Crystal  Symmetry  Method  Principal component of the electric field gradient at the arsenic site [×10²¹ V/m²]  As quadrupolar asymmetry parameter ηQ  Size of the As NMR quadrupolar coupling CQ [MHz]  Highest NQR transition frequency for As [MHz]
Ag2Cu2AsO6  C2/m  r²SCAN+U  1.50  0.66  11.3  6.05